Computed values

Ru2In3Pb in No. 47 by OFR2 → density of states within about 0.4 eV of the Fermi energy 0.590 states/eV per atom
SnSiC4P8 in P-43m by GGA-PBEsol → density of states within about 0.4 eV of the Fermi energy 0.622 states/eV per atom